Calculated properties

Compound, Symmetry, Functional, Result
LaRu2GeAs, I4mm, DFT (PBEsol), conventional cell volume (Z = 2) 182.2 Å³
ordered Zr0.5Ti1.5Pd, Amm2, PET-OMat-S (machine-learned potential), volume of the conventional unit cell (12 atoms) 206.8 Å³; volume per atom 17.23 Å³